DFT results

LiSbSe2 (space group P3m1) / GGA-PBEsol / volume of the conventional unit cell (Z = 1): 112.3 Å³
TiNbWAg (space group Pmmm) / r²SCAN / volume of the conventional unit cell (4 atoms): 66.90 Å³
Ra2BaCoO4(O2) (space group P-1) / r2SCAN+U / volume of the conventional unit cell (Z = 2): 372.2 Å³ / volume per atom: 18.61 Å³
Pb2TiReO6 (space group I4/m) / r²SCAN / volume of the conventional unit cell: 249.6 Å³ / number of atoms in the cell: 20
Hg8Cd15PtSe16S8 (space group P1) / r2SCAN+rVV10 / volume of the conventional unit cell: 1302 Å³ / number of atoms in the cell: 48
Li8Mn2Pa2O11 (space group P1) / r2SCAN+U / volume of the conventional unit cell (23 atoms): 255.8 Å³ / volume per atom: 11.12 Å³
C14 NbMn2 / GGA-PBEsol / volume of the conventional unit cell (12 atoms): 152.3 Å³
KOCN (space group Ima2) / r²SCAN / volume of the conventional unit cell: 254.9 Å³ / number of atoms in the cell: 16 / volume per atom: 15.93 Å³
In2SbAs (space group P1) / PET-OMat-S (machine-learned potential) / volume of the conventional unit cell: 395.8 Å³ / number of formula units Z: 3
SrPd2In (space group P63/mmc) / PET-OMat-S (machine-learned potential) / volume of the conventional unit cell (8 atoms): 193.3 Å³
In2GaScN4 (space group I-4) / GGA-PBEsol / volume of the conventional unit cell: 224.8 Å³ / number of formula units Z: 2
TlBa2CuO4 (space group P4/mmm) / r²SCAN / volume of the conventional unit cell (Z = 1): 151.1 Å³
KCuNpS3 (space group Cmcm) / HSE / volume of the conventional unit cell: 577.7 Å³ / number of atoms in the cell: 24 / volume per atom: 24.07 Å³
ScCr5Sn2C2 (space group I4/mmm) / PET-OMat-S (machine-learned potential) / volume of the conventional unit cell: 273.8 Å³ / number of formula units Z: 2 / volume per atom: 13.69 Å³
PdSn2 (space group P4/mbm) / r²SCAN / volume of the conventional unit cell: 398.0 Å³ / number of formula units Z: 6
NaTaN2 (space group R-3m) / PET-OMAD-S (machine-learned potential) / volume of the conventional unit cell (hexagonal axes, Z = 3): 142.1 Å³ / volume per atom: 11.84 Å³